DFT results

As measured, C2Ca (I4/mmm) has a formation enthalpy of -59.8 kJ/mol (C11, 298 K). Calculations on C₂Ca in I4/mmm with HSE06+D3 yield a formation energy of -0.04 eV per atom. Calculations on AlGa2NAs2 in Imm2 with PBEsol yield a formation energy of -0.31 eV per atom. With r2SCAN, we obtain for GeScZn in P6₃/mmc a formation energy of -0.63 eV per atom. With r2SCAN, we obtain for PdSc₂ in Fd-3m a formation energy of -0.66 eV per atom. Calculations on IrTiZn₂ in F-43m with SCAN+rVV10 yield a formation energy of -0.52 eV per atom. With r2SCAN, we obtain for Cd₂O₆SnZr in R3 a formation energy of -2.17 eV per atom. With LDA, we obtain for Ga₂In₂SSe₂Te in Cm (remark: doubtful: it includes the strain energy of another functional's geometry) a formation energy of -0.45 eV per atom. With r2SCAN, we obtain for B₄Ru₃Sc in Cmcm a formation energy of -0.55 eV per atom.